First-principles data

Q: What does r²SCAN + SOC give for RhAuF6 (space group C2/m, no. 12)?
A: The valence-band spin splitting Δv is 0.00 meV, the spin-splitting coefficient αVB is 0.00 eV Å, the conduction-electron spin splitting is 0.00 meV and the conduction-band spin-splitting coefficient α is 0.00 eV Å.

Task: estimate the r²SCAN + SOC result for InLiGe2O6 (space group C2/c, no. 15).
Answer: valence-band spin splitting Δv 0.00 meV, spin-splitting coefficient αVB 0.00 eV Å, conduction-electron spin splitting 0.00 meV and conduction-band spin-splitting coefficient α 0.00 eV Å

Task: estimate the r²SCAN + SOC result for C11H9BrN2O2 (space group P-1, no. 2).
Answer: valence-band spin splitting Δv 0.00 meV, spin-splitting coefficient αVB 0.00 eV Å, conduction-electron spin splitting 0.00 meV and conduction-band spin-splitting coefficient α 0.00 eV Å

Task: estimate the r²SCAN + SOC result for PbCdS2 (space group R-3m).
Answer: valence-band spin splitting Δv 0.00 meV, spin-splitting coefficient αVB 0.00 eV Å, conduction-electron spin splitting 0.00 meV and conduction-band spin-splitting coefficient α 0.00 eV Å

Task: estimate the r²SCAN + SOC result for ordered RbMg0.5Zn0.5F3 (space group Fm-3m, no. 225).
Answer: valence-band spin splitting Δv 0.00 meV, spin-splitting coefficient αVB 0.00 eV Å, conduction-electron spin splitting 0.00 meV and conduction-band spin-splitting coefficient α 0.00 eV Å

Task: estimate the r²SCAN + SOC result for Sr2MgSnO5 (space group Cmc21).
Answer: valence-band spin splitting Δv 0.00 meV and conduction-electron spin splitting 0.00 meV

Task: estimate the r²SCAN + SOC result for C11H16N4O (space group P-1, no. 2).
Answer: valence-band spin splitting Δv 0.00 meV, spin-splitting coefficient αVB 0.00 eV Å, conduction-electron spin splitting 0.00 meV and conduction-band spin-splitting coefficient α 0.00 eV Å

Task: estimate the r²SCAN + SOC result for Na2Se2O7 (space group P-1).
Answer: valence-band spin splitting Δv 0.00 meV, spin-splitting coefficient αVB 0.00 eV Å, conduction-electron spin splitting 0.00 meV and conduction-band spin-splitting coefficient α 0.00 eV Å

Q: What does r²SCAN + SOC give for SrSb2O4 (space group C2/m, no. 12)?
A: The valence-band spin splitting Δv is 0.00 meV, the spin-splitting coefficient αVB is 0.00 eV Å, the conduction-electron spin splitting is 0.00 meV and the conduction-band spin-splitting coefficient α is 0.00 eV Å.

Q: What does r²SCAN + SOC give for Al2La4O9 (space group P2_1/c, no. 14)?
A: The valence-band spin splitting Δv is 0.00 meV, the spin-splitting coefficient αVB is 0.00 eV Å, the conduction-electron spin splitting is 0.00 meV and the conduction-band spin-splitting coefficient α is 0.00 eV Å.

Q: What does r²SCAN + SOC give for modified spinel zinc silicate?
A: The valence-band spin splitting Δv is 0.00 meV, the spin-splitting coefficient αVB is 0.00 eV Å, the conduction-electron spin splitting is 0.00 meV and the conduction-band spin-splitting coefficient α is 0.00 eV Å.

Task: estimate the r²SCAN + SOC result for RbCsGeSe2S (space group C2/m, no. 12).
Answer: valence-band spin splitting Δv 0.00 meV, spin-splitting coefficient αVB 0.00 eV Å, conduction-electron spin splitting 0.00 meV and conduction-band spin-splitting coefficient α 0.00 eV Å

Task: estimate the r²SCAN + SOC result for Ti6Ba2O11N2 (space group Cm, no. 8).
Answer: valence-band spin splitting Δv 10 meV and conduction-electron spin splitting 0.00 meV

Q: What does r²SCAN + SOC give for tetragonal SrSnO3 (space group I4/mcm)?
A: The valence-band spin splitting Δv is 0.00 meV, the spin-splitting coefficient αVB is 0.00 eV Å, the conduction-electron spin splitting is 0.00 meV and the conduction-band spin-splitting coefficient α is 0.00 eV Å.

Task: estimate the r²SCAN + SOC result for C9H13N3O3 (space group P-1, no. 2).
Answer: valence-band spin splitting Δv 0.00 meV, spin-splitting coefficient αVB 0.00 eV Å, conduction-electron spin splitting 0.00 meV and conduction-band spin-splitting coefficient α 0.00 eV Å

Task: estimate the r²SCAN + SOC result for ZnRbCl3 (space group Cmc2_1, no. 36).
Answer: valence-band spin splitting Δv 0.00 meV and conduction-electron spin splitting 0.00 meV

Q: What does r²SCAN + SOC give for PdAg3Cl7 (space group Cm, no. 8)?
A: The valence-band spin splitting Δv is 89 meV, the conduction-electron spin splitting is 0.00 meV and the conduction-band spin-splitting coefficient α is 0.08 eV Å.

Task: estimate the r²SCAN + SOC result for InSb2Se4Br (space group C2/m, no. 12).
Answer: valence-band spin splitting Δv 0.00 meV, spin-splitting coefficient αVB 0.00 eV Å, conduction-electron spin splitting 0.00 meV and conduction-band spin-splitting coefficient α 0.00 eV Å

Task: estimate the r²SCAN + SOC result for RaPt2S4 (space group P21/m).
Answer: valence-band spin splitting Δv 0.00 meV, spin-splitting coefficient αVB 0.00 eV Å, conduction-electron spin splitting 0.00 meV and conduction-band spin-splitting coefficient α 0.00 eV Å

Q: What does r²SCAN + SOC give for potassium magnesium chloride (space group P4/mbm, no. 127)?
A: The valence-band spin splitting Δv is 0.00 meV, the spin-splitting coefficient αVB is 0.00 eV Å, the conduction-electron spin splitting is 0.00 meV and the conduction-band spin-splitting coefficient α is 0.00 eV Å.

Q: What does r²SCAN + SOC give for CaCl2·2H2O (space group Pbcn, no. 60)?
A: The valence-band spin splitting Δv is 0.00 meV, the spin-splitting coefficient αVB is 0.00 eV Å, the conduction-electron spin splitting is 0.00 meV and the conduction-band spin-splitting coefficient α is 0.00 eV Å.

Q: What does r²SCAN + SOC give for ordered GeTe0.75Se0.25 (space group P2/c, no. 13)?
A: The valence-band spin splitting Δv is 0.00 meV, the spin-splitting coefficient αVB is 0.00 eV Å, the conduction-electron spin splitting is 0.00 meV and the conduction-band spin-splitting coefficient α is 0.00 eV Å.

Task: estimate the r²SCAN + SOC result for RbRh(SO4)2 (space group C2/m).
Answer: valence-band spin splitting Δv 0.00 meV, spin-splitting coefficient αVB 0.00 eV Å, conduction-electron spin splitting 0.00 meV and conduction-band spin-splitting coefficient α 0.00 eV Å

Q: What does r²SCAN + SOC give for TlAcSe2O6 (space group R-3, no. 148)?
A: The valence-band spin splitting Δv is 0.00 meV, the spin-splitting coefficient αVB is 0.00 eV Å, the conduction-electron spin splitting is 0.00 meV and the conduction-band spin-splitting coefficient α is 0.00 eV Å.

Task: estimate the r²SCAN + SOC result for PbRa4F10 (space group R-3m, no. 166).
Answer: valence-band spin splitting Δv 0.00 meV, spin-splitting coefficient αVB 0.00 eV Å, conduction-electron spin splitting 0.00 meV and conduction-band spin-splitting coefficient α 0.00 eV Å

Q: What does r²SCAN + SOC give for Sc2YK3Se6 (space group C2/m, no. 12)?
A: The valence-band spin splitting Δv is 0.00 meV, the spin-splitting coefficient αVB is 0.00 eV Å, the conduction-electron spin splitting is 0.00 meV and the conduction-band spin-splitting coefficient α is 0.00 eV Å.

Q: What does r²SCAN + SOC give for NH4CN7 (space group P2_1, no. 4)?
A: The valence-band spin splitting Δv is 0.00 meV and the conduction-electron spin splitting is 2 meV.

Q: What does r²SCAN + SOC give for Rb2KTcO4 (space group I-4)?
A: The valence-band spin splitting Δv is 15 meV, the spin-splitting coefficient αVB is 0.05 eV Å and the conduction-electron spin splitting is 0.00 meV.

Q: What does r²SCAN + SOC give for AlInO3 (space group P6_3/mmc, no. 194)?
A: The valence-band spin splitting Δv is 0.00 meV, the spin-splitting coefficient αVB is 0.00 eV Å, the conduction-electron spin splitting is 0.00 meV and the conduction-band spin-splitting coefficient α is 0.00 eV Å.